crystal & space group & method & result \\
\hline
AlAgCu & I4mm & DFT-r2SCAN & Cu-3d N(EF) per eV per Cu atom 0.055; Ag-4d N(EF) per eV per Ag atom 0.040; Al-3p N(EF) per eV per Al atom 0.27 \\
Sn₄Pt₃Rh & P2/m & DFT-r2SCAN & ωp 6.68 eV; RMS Fermi velocity 9.44 ×10⁵ m/s; ρλ 10.9 ×10⁻¹⁶ Ω m²; ωp,min 5.33 eV; plasma frequency along the direction where it is highest 7.57 eV; ρ × λ (best axis) 8.29 ×10⁻¹⁶ Ω m² \\